Computed values

Crystal, Space group, System, Method, Remark, Result, lab value
Sm2VO4(PO4), I-4m2, -, Boltzmann equation in r²SCAN, -, "share of the lattice thermal conductivity that is tunnelling between modes at 300 K by the Boltzmann equation in r2SCAN 3 %; mean lattice thermal conductivity in r2SCAN at 300 K 8.09 W/(m K); ratio of the best direction's lattice thermal conductivity to the worst's at 300 K by the Boltzmann equation in r2SCAN 1.32; lattice thermal conductivity in its worst direction at 300 K by the Boltzmann equation in r2SCAN 7.31 W/(m K); mean width of the phonons, as a share of their frequency, in r2SCAN at 300 K 1.5 %", -
(1 0 0) AlPb surface, C2/m, 5.3 Å slab, PBEsol, -, work function 3.86 eV, -
CdAl4Sb4S, R3m, -, HSE06, -, computed least direct gap 1.35 eV, -
LaBiO2Br2, P21/m, -, r²SCAN+D4, -, "lowest optical vibration at Γ 62 cm⁻¹; highest vibration at Γ, with the longitudinal shift 535 cm⁻¹; least principal static permittivity 9.15", -
ordered Na0.2Li0.8, R-3m, -, PBE, -, volume 23.6 Å³/atom, -
Ba2LaSc2NbO9, P-3m1, -, r2SCAN, -, density 5.94 g/cm³; energy above competing phases 60 meV/atom; cohesive energy 6.70 eV/atom, -
BAl2As3, I-4m2, -, PBEsol, -, volume 19.7 Å³/atom, -
NiRuP, F-43m, -, r2SCAN, -, net moment 0.00 μB/atom, -
FeVMoO7, R3, -, PET-OMat, -, rise of pressure for each kelvin at fixed volume and 300 K by a learned potential 0.41 MPa/K, -
InVNAs, R3m, -, PBEsol, doubtful; without LO-TO splitting, top optical phonon 533 cm-1, -
ZnMoO4, P2/c, (010) surface, "HSE06, with the vacuum from r²SCAN+rVV10", -, surface ionisation energy by HSE06 8.01 eV; surface electron affinity by HSE06 at the most stable face 4.46 eV, -
ThGeSe, I4/mmm, -, r2SCAN, -, density 8.76 g/cm³; energy above competing phases -104 meV/atom; states at Fermi level 0.168 per eV per atom, ThGeSe (P4/nmm): density 8.75 g/cm³ (experimental density)
tetragonal CsN3, -, -, r2SCAN, -, net moment 0.00 μB/atom, -
LiBeGe, P4/nmm, -, "phonons alone in r²SCAN, at 300 K", -, mean free path of electrons at 300 K in r2SCAN 5.6 nm, -
ScIn3O6, R3, -, PET-OMat-S (machine-learned potential), -, lowest optical phonon at the zone centre (negative if imaginary) 123.7 cm⁻¹, -
(11-20) Ba2PCl surface, R-3m, 9.2 Å slab, r2SCAN, -, computed band gap 1.50 eV, -
SrLa3Al8, P3m1, -, r2SCAN, -, net moment 0.00 μB/atom, -
WPo3O9, R-3, "scheme: MBD-FI, parts: layers", HSE06 without dispersion (on r²SCAN+rVV10's structures), -, exfoliation energy in HSE06 without a dispersion term 20.5 meV/Å², -
Li4Ni3Fe4O11, Imm2, -, r²SCAN+U, -, energy of formation -1.69 eV/atom, -
ordered Cd0.5Zn0.5ClBr, Cm, "2D sheet, 1-layer-thick film", LDA, -, cleavage energy 0.13 J/m2, -
Ca3Ni4Si8, I4/mmm, -, PBE, -, density 3.96 g/cm³; energy above competing phases 82 meV/atom; cohesive energy 4.54 eV/atom; states at Fermi level 0.48 per eV per atom, -
1T-TiSe2, P-3m1, -, r²SCAN+D4, -, density 5.10 g/cm³; energy above competing phases -42 meV/atom; states at Fermi level 0.16 per eV per atom, density 5.26 g/cm³ (hexagonal)
V3O, C2/m, -, r²SCAN+rVV10, -, density 6.40 g/cm³; energy above competing phases 26 meV/atom; cohesive energy 5.58 eV/atom; states at Fermi level 0.66 per eV per atom, -
cubic BAs, F-43m, (001) plane strained biaxially by +0.75%, PBEsol, -, density 5.194 g/cm³; mean distance to the nearest neighbour 2.073 Å; shortest distance from B to its first shell of neighbours 2.073 Å; longest distance from B to its first shell of neighbours 2.073 Å; strain normal to the (001) plane -0.387 %, "unstrained BAs (zincblende, F-43m): density 5.22 g/cm³ (300 K)"